Computed values

[r²SCAN] Mn₄NiAuN₂ [P6̄m2] (remark: metallic, and in good metals electrons carry most of the heat): ratio of bulk to shear moduli (K/G) = 1.94, longitudinal wave speed cL = 5.23 km s⁻¹, transverse speed of sound = 2.89 km s⁻¹, average sound velocity = 3.22 km s⁻¹, T_Debye = 420 K, minimum lattice thermal conductivity κ_min = 1.2 W/(m K)